According to r2SCAN meta-GGA, NaLiTiTeO6 (R3, #146) has a unit cell volume (hexagonal axes, Z = 3) of 349.1 Å³ and a volume per atom of 11.63 Å³. At the revPBE level, Ta3AlC (Pm-3m, #221) shows a unit cell volume of 79.62 Å³, a number of formula units Z of 1 and a volume per atom of 15.92 Å³. At the HSE06 hybrid DFT level, Mg2InSbO6 (R3) shows a unit cell volume (hexagonal axes) of 334.8 Å³, a number of atoms in the cell of 30 and a volume per atom of 11.16 Å³. At the r2SCAN meta-GGA level, NaSr3SnSe3 (I-43m, #217) shows a unit cell volume (Z = 8) of 1974 Å³. At the rVV10 level, Sr4BrCl3I4 (P1, #1) shows a unit cell volume of 469.6 Å³ and a number of formula units Z of 1. According to MACE-MPA-0 (machine-learned potential), Ta6CAsN4 (Pm, #6) has a unit cell volume of 153.2 Å³, a number of formula units Z of 1 and a volume per atom of 12.76 Å³. At the r2SCAN meta-GGA level, Ba24Sr11YbO36 (Pmm2, #25) shows a unit cell volume of 1423 Å³, a number of atoms in the cell of 72 and a volume per atom of 19.76 Å³. According to r2SCAN meta-GGA, NaFe2P2 (I4/mmm) has a unit cell volume of 144.2 Å³, a number of atoms in the cell of 10 and a volume per atom of 14.42 Å³. At the DFT (PBEsol) level, MnAu2Ag6 (C2/m, #12) shows a unit cell volume (Z = 2) of 296.5 Å³. At the DFT (PBE) level, rock salt columbium carbide shows a unit cell volume (Z = 4) of 90.22 Å³. At the r2SCAN meta-GGA level, Sr2Pt5Ga4 (Fmmm) shows a unit cell volume of 862.8 Å³ and a number of formula units Z of 4. At the PET-MAD-S 1.6 (machine-learned potential) level, NaSr2SiBr (P4mm, #99) shows a unit cell volume (Z = 1) of 214.5 Å³ and a volume per atom of 42.90 Å³. At the DFT (PBE) level, CuBiS2 (R3m, #160) shows a unit cell volume (hexagonal axes) of 289.3 Å³ and a number of formula units Z of 3. According to r2SCAN meta-GGA, LuCu2ScS4 (Pm) has a unit cell volume (Z = 1) of 149.8 Å³ and a volume per atom of 18.73 Å³. According to r2SCAN meta-GGA, Zn3CoN (P4/mmm, #123) has a unit cell volume (Z = 1) of 62.29 Å³. According to r2SCAN meta-GGA, Y2SiSe (P4/mmm, #123) has a unit cell volume of 97.98 Å³ and a number of atoms in the cell of 4. At the r2SCAN+D3(BJ)-ATM level, Cu2InAlOSe3 (P1, #1) shows a unit cell volume of 156.6 Å³, a number of atoms in the cell of 8 and a volume per atom of 19.57 Å³. At the r2SCAN meta-GGA level, ZrMn2 (P63/mmc, #194) shows a unit cell volume of 199.4 Å³ and a number of atoms in the cell of 12. At the mBEEF level, CdBe4S2Se3 (Imm2) shows a unit cell volume (20 atoms) of 358.2 Å³. At the DFT-LDA level, CuPt-ordered GaInSb2 (R3m, #160) shows a unit cell volume (hexagonal axes) of 369.0 Å³, a number of formula units Z of 3 and a volume per atom of 30.75 Å³. According to r2SCAN meta-GGA, PbSrHfSnO6 (Pmmm, #47) has a unit cell volume (Z = 1) of 137.4 Å³ and a volume per atom of 13.74 Å³. According to DFT (PBEsol), IrPt7Ni2 (Cm, #8) has a unit cell volume (Z = 2) of 282.8 Å³ and a volume per atom of 14.14 Å³. According to DFT-LDA, SnGeSeTe (Pm, #6) has a unit cell volume of 107.3 Å³ and a number of formula units Z of 1. At the r2SCAN meta-GGA level, AgBiSeF2 (Cmcm) shows a unit cell volume of 434.6 Å³ and a number of atoms in the cell of 20. According to PET-MAD-S 1.6+D3(BJ) (machine-learned potential), MgHgS2 (P-4m2, #115) has a unit cell volume of 95.75 Å³, a number of formula units Z of 1 and a volume per atom of 23.94 Å³. According to r2SCAN meta-GGA, RbScTe2 (R-3m) has a unit cell volume (hexagonal axes, 12 atoms) of 411.8 Å³. According to MEAM (force field), CoFe (P-6m2) has a unit cell volume of 22.86 Å³, a number of atoms in the cell of 2 and a volume per atom of 11.43 Å³. At the B3LYP level, Re2Al (I4/mmm, #139) shows a unit cell volume (Z = 2) of 87.24 Å³. According to PET-MAD-S 1.6 (machine-learned potential), RbF (R3m) has a unit cell volume (hexagonal axes) of 266.9 Å³ and a number of formula units Z of 6. According to PET-MAD-S 1.6 (machine-learned potential), PbZrO3 (lead(II) zirconate) (Amm2, #38) has a unit cell volume (10 atoms) of 146.4 Å³. At the r2SCAN meta-GGA level, Mo2CoRh (Pmmm) shows a unit cell volume (4 atoms) of 55.32 Å³. At the DFT (PBEsol) level, LaYZnGa (Imm2, #44) shows a unit cell volume of 190.2 Å³, a number of atoms in the cell of 8 and a volume per atom of 23.77 Å³.